DFT results

Q: What does r2SCAN + spin-orbit coupling give for Heusler Ru2MnGa (Fm-3m)?
A: The orbital magnetic moment of ruthenium with spins along [1 −1 0] is 0.006 Bohr magnetons and the orbital magnetic moment of manganese with spins along [1 −1 0] is 0.027 Bohr magnetons.

Q: What does r2SCAN + spin-orbit coupling give for NiIr2Pd (R-3m)?
A: The m_orb(Ir) for M ∥ c is -0.013 Bohr magnetons.

Q: What does r2SCAN + spin-orbit coupling give for ScNb3Fe8 (R3m)?
A: The m_orb(Sc) for M ∥ c is -0.003 Bohr magnetons and the Sc orbital magnetic moment (spin quantization axis along a) is -0.002 Bohr magnetons.

Task: estimate the r2SCAN + spin-orbit coupling result for trigonal calcium platinum iridium oxide (CaPtIrO6) (P-31c).
Answer: orbital magnetic moment of platinum with spins along [1 −1 0] 0.052 Bohr magnetons and orbital magnetic moment of iridium with spins along [1 −1 0] 0.050 Bohr magnetons

Q: What does r2SCAN + spin-orbit coupling give for trigonal Cr1 Cs1 O8 S2 (P-3)?
A: The m_orb(Cr) for M ∥ c is -0.029 Bohr magnetons and the Cr orbital magnetic moment (spin quantization axis along a) is -0.028 Bohr magnetons.

Q: What does r2SCAN + spin-orbit coupling give for CrCoNi2 (Pmmn)?
A: The m_orb(Co) for M ∥ c is 0.062 Bohr magnetons.

Q: What does r2SCAN + spin-orbit coupling give for cubic MoMnFe2 intermetallic (F-43m)?
A: The Mn orbital magnetic moment (spin quantization axis along a) is 0.011 Bohr magnetons.

Task: estimate the r2SCAN + spin-orbit coupling result for MnIr3 (Pmmm).
Answer: Mn orbital magnetic moment (spin quantization axis along a) 0.081 Bohr magnetons and m_orb(Mn) for M ∥ c 0.071 Bohr magnetons

Task: estimate the r2SCAN + spin-orbit coupling result for rhombohedral potassium thallium vanadium bromide (K3Tl3VBr8) (R-3m).
Answer: m_orb(V) for M ∥ c -0.012 Bohr magnetons and V orbital magnetic moment (spin quantization axis along a) -0.014 Bohr magnetons

Q: What does r2SCAN + spin-orbit coupling give for hexagonal Hf3Mn2In3 intermetallic (P-62m)?
A: The Mn orbital magnetic moment (spin quantization axis along a) is -0.011 Bohr magnetons.

Q: What does r2SCAN + spin-orbit coupling give for tetragonal TaNiRhGa intermetallic (I-4m2)?
A: The m_orb(Ni) for M ∥ c is 0.065 Bohr magnetons, the m_orb(Rh) for M ∥ c is 0.019 Bohr magnetons, the Ta orbital magnetic moment (spin quantization axis along a) is -0.011 Bohr magnetons and the Ni orbital magnetic moment (spin quantization axis along a) is 0.047 Bohr magnetons.

Task: estimate the r2SCAN + spin-orbit coupling result for tetragonal cesium platinum oxide (Cs3PtO4) (I4/mmm).
Answer: O orbital magnetic moment (spin quantization axis along a) 0.002 Bohr magnetons